Simulation summary

At the LDA level, the (101) surface of CaNi4Sn2 (space group I4/mcm) (5.4 Å film) shows a WF of 3.9 eV.